Calculated properties

Compound & Space group & Theory & Calculated band-gap energy [eV] \\
\hline
C16H16BeN2O3 & P-1 & HSE06 & 3.20 \\